Computed values

PET-OMat-S (machine-learned potential) run on CdHg2Se2Te (Imm2, No. 44) finished: wavenumber of the lowest-lying optical phonon at the Brillouin zone centre (negative if imaginary) = 21.65 cm^-1
HSE06 run on Cu2Sc2O5 (Pna2_1, No. 33) finished: calculated minimum direct band gap = 3.54 eV, density = 4.88 g cm⁻³, energy above the convex hull of competing phases = 16 meV per atom
r²SCAN + spin-orbit coupling run on BaTcO4Br (C2/m, No. 12) finished: electronic band gap at the r2SCAN+SOC level = 1.39 eV
r²SCAN run on Ti3TaN2 (Cmcm, No. 63) finished: unscreened plasma energy of the conduction electrons = 4.10 eV, smallest principal Drude plasma energy ħω_p = 3.08 eV, lowest bulk plasmon energy = 14.94 eV, opaque-surface solar absorptance α_sol = 45 %, daylight transmission at 10 nm thickness = 23 %, spectral width of the indefinite-permittivity range = 0.00 eV